Compound & Space group & Theory & Result \\
\hline
Ti4Ni3PtGe4 & P-43m, no. 215 & GGA-PBEsol & cell volume 183.5 Å³; number of atoms in the cell 12 \\
3R-LaCuO2 & - & HSE & unit-cell volume (hexagonal axes, Z = 3) 217.0 Å³ \\
ThTl2F6 & P-62m, no. 189 & SCAN+rVV10 & volume of the conventional unit cell 152.7 Å³; number of atoms in the cell 9; volume per atom 16.97 Å³ \\
Ag2Zn2SiO5 & P21/c, no. 14 & r²SCAN & unit-cell volume (Z = 4) 514.0 Å³ \\
HfMo2O5 & P-1 & r²SCAN & conventional cell volume (Z = 2) 189.0 Å³ \\
Ba2In7Sn & P-4m2, no. 115 & r²SCAN & unit-cell volume 306.5 Å³; number of formula units Z 1 \\
KRbCdSnCl6 & R3, no. 146 & GGA-PBEsol & volume of the unit cell (hexagonal axes) 876.8 Å³; number of atoms in the cell 30 \\
ordered In0.5Ga0.5S0.25Se0.75 & P3m1, no. 156 & PBE+D3(BJ) & volume of the unit cell 208.1 Å³; number of atoms in the cell 8; volume per atom 26.01 Å³ \\
Na2CaOF2 & P4/mmm, no. 123 & revPBE+D3(BJ) & cell volume V 101.8 Å³; number of formula units Z 1; volume per atom 16.97 Å³ \\
C14 Ta2Ni3Si & - & GGA-PBE & volume of the unit cell 156.7 Å³; number of atoms in the cell 12 \\
pyrite-type SnO2 & Pa-3, no. 205 & r²SCAN & unit cell volume 132.7 Å³; number of formula units Z 4; volume per atom 11.06 Å³ \\
Zr2RuN3 & P-3m1, no. 164 & GGA-PBEsol & unit cell volume 65.22 Å³; number of atoms in the cell 6 \\
Ca4CdAs & P4/mmm, no. 123 & GGA-PBEsol & unit-cell volume 188.5 Å³; number of atoms in the cell 6 \\
KPd3As4 & P6/mmm & GGA-PBE & unit cell volume (8 atoms) 214.8 Å³ \\
Li3LuI6 & C2/m, no. 12 & r²SCAN+rVV10 & unit-cell volume (Z = 2) 651.8 Å³ \\
BaMg2Au & R3m, no. 160 & PET-OMAD-S (machine-learned potential) & volume of the conventional unit cell (hexagonal axes, 12 atoms) 348.2 Å³ \\
beta-Li3N & - & PBEsol+D3(BJ) & cell volume 65.16 Å³; number of formula units Z 2; volume per atom 8.145 Å³ \\
Si2GeN4 & P21/m, no. 11 & MACE-MPA-0 (machine-learned potential) & unit-cell volume 157.5 Å³; number of atoms in the cell 14 \\
rutile HfO2 & P42/mnm & PET-OMAD-S (machine-learned potential) & unit cell volume 74.25 Å³; number of formula units Z 2 \\
ordered Al0.25In0.75N & P63mc, no. 186 & GGA-PBEsol & volume of the conventional unit cell 225.3 Å³; number of atoms in the cell 16 \\
Sn3PbSi2 & I-4m2, no. 119 & LDA & cell volume (12 atoms) 359.0 Å³ \\
Pb4Zr3TiO12 & P1 & r²SCAN & unit cell volume 281.4 Å³; number of atoms in the cell 20 \\
CsAgSnCl6 & P312, no. 149 & r²SCAN & cell volume V 311.8 Å³; number of atoms in the cell 9 \\
CdAl30SiSb32 & P-42m & r²SCAN+rVV10 & unit-cell volume (64 atoms) 1875 Å³ \\